- monoclinic Pt4Ta4SiGe3 (space group Pm): PET-OMAD-S (machine-learned potential) Hill-averaged shear modulus G_H 42.20 GPa, E_Hill 118.0 GPa, highest zone-center phonon frequency of the computed cell 424.6 cm⁻¹, Poisson's ratio ν_H in the Hill approximation 0.398, v_L (polycrystal) 3.990 km s⁻¹, isotropic aggregate V_S 1.646 km s⁻¹
- cubic CuPdYLa (space group F-43m): PET-OMat-S (machine-learned potential) Hill-averaged shear modulus G_H 20.84 GPa, E_Hill 56.86 GPa, elastic stiffness c11 100.2 GPa, elastic stiffness c12 54.45 GPa, elastic stiffness c44 19.59 GPa, Poisson's ratio ν_H in the Hill approximation 0.364
- tetragonal PbPt6Cr (space group P4/mmm): MACE-MPA-0 (machine-learned potential) Hill-averaged shear modulus G_H 51.29 GPa, E_Hill 141.8 GPa, elastic stiffness c11 262.8 GPa, elastic stiffness c12 172.7 GPa, elastic stiffness c13 171.2 GPa, elastic stiffness c33 254.3 GPa
- orthorhombic W6Mo2Ta (space group Imm2): EAM (force field) Hill-averaged shear modulus G_H 135.9 GPa, E_Hill 350.9 GPa, highest zone-center phonon frequency of the computed cell 236.9 cm⁻¹, ΔH_mix relative to TaW8 (I4/mmm) and TaMo8 (I4/mmm) 0.208 meV per atom, Poisson's ratio ν_H in the Hill approximation 0.291, v_L (polycrystal) 5.210 km s⁻¹